Simulation summary

hybrid DFT (HSE06) gives a Ga–Ge defect pair (GaAl–GeAl) in α-aluminium oxide a net magnetic moment of the defect with charge +1 of 0 μB and a net magnetic moment of the defect with charge -1 of 0 μB.
hybrid DFT (HSE06) gives a Cd–vacancy defect pair (CdGa–VN) in wurtzite gallium(III) nitride (P63mc, hexagonal) a net magnetic moment of the defect with charge +2 of 0 μB and a net magnetic moment of the defect with charge 0 of 0 μB.
hybrid DFT (HSE06) gives a missing Ga atom (VGa) in zinc-blende gallium(III) arsenide (remark: v_Ga can rearrange into a lower defect; another spin is within 0.1 eV) a net magnetic moment of the defect with charge 0 of 3 μB.
hybrid DFT (HSE06) predicts that a B–Sc defect pair (BC–ScSi) in 4H-carborundum (P63mc, hexagonal) (remark: B_C–Sc_Si(+3) can rearrange into a lower defect; B_C–Sc_Si(+3) has rearranged away from the named sites; B_C–Sc_Si can rearrange into a lower defect) has a net magnetic moment of the defect with charge +3 of 1 μB.
hybrid DFT (HSE06) predicts that a Mg–Sr defect pair (MgHf–SrHf) in HfZrO4 (hafnium zirconate) (Pc, monoclinic) (ordered alloy) (remark: the host may rearrange around Mg_Hf–Sr_Hf(-2)) has a net magnetic moment of the defect with charge -2 of 0 μB.